1. Al1 B2 Ga1 P4 [Amm2]: PET-OMAD-S (machine-learned potential) elastic Debye temperature 599.4 K
2. Rb1 Rh1 S2 [R3m]: r²SCAN elastic Debye temperature 330.9 K
3. Ga2 Mg1 Nb1 [P4/mmm]: LDA elastic Debye temperature 393.0 K
4. La2PtAg [P4/mmm]: PBEsol elastic Debye temperature 131.6 K